Simulation summary

Within DFT (LDA), Ge4Mn (Im-3m) is found to have a cell volume V (10 atoms) of 172.2 Å³. AlAu2CaMg (F222) was studied in DFT-PBEsol, where its conventional cell volume (20 atoms) equals 416.6 Å³.